{"formula": "CsAuC2", "sg": "P4/mmm", "xc": "DFT-PBEsol", "volume of the unit cell (Z = 1) [Å³]": 116.7}